formula; space group; method; result
AmTc2O8; P-3m1, #164; r2SCAN+rVV10; "number of 6d electrons per americium atom in filled states 1.0; centroid of the occupied Am 6d PDOS (EF = 0) -5.90 eV; number of 5f electrons per americium atom in filled states 6.4; centroid of the occupied Am 5f PDOS (EF = 0) -0.53 eV; number of 4d electrons per technetium atom in filled states 4.3; centroid of the occupied Tc 4d PDOS (EF = 0) -7.22 eV"
ZrPd7Au4; P-1, #2; r2SCAN; electronic DOS at the Fermi energy 0.36 per eV per atom
KLi4CuO2Se; P4/mmm, #123; RS-DDH; calculated direct band gap 3.533 eV
CsTlAg2Br6; R3, #146; r2SCAN+rVV10; heat of formation -0.8 eV per atom